When a bilayer with SnS on top of In2Se3-tet is calculated with r2SCAN+rVV10 with HSE06 band edges (remark: this method failed a lab check: barrier for holes), the hole barrier from the lower sheet into the upper is -0.383 eV.